DFT results

compound & symmetry & method & Eg (r2SCANh) [eV] & difference between the direct and fundamental band gaps (r2SCANh) [eV] \\
\hline
Mn3Po2Te & Pmmn & r²SCANh & 1.87 & 0.29 \\